Simulation summary

formula & space group & theory & result \\
\hline
LaSc$_2$NSe$_2$ & P$\bar{3}$m1, No. 164 & r2SCAN & volume 19.1 A^3/atom \\
SiC$_6$N$_4$H$_8$F$_6$ & Cmmm, No. 65 & r2SCAN+rVV10 & electron effective mass 4.30 m₀ \\